First-principles data

crystal & symmetry & functional & total magnetic moment [μB/formula unit] \\
\hline
calcium hafnium oxide Ca6HfO8 & #65 & DFT-HSE06 & 0.00 \\